CsClF6 [R-3m] by PET-MAD-S 1.6+D3(BJ) (machine-learned potential) => volume per atom 17.1 Å^3/atom
CdMgRbCsSb2 [No. 25] by PBEsol => volume per atom 34.1 Å^3/atom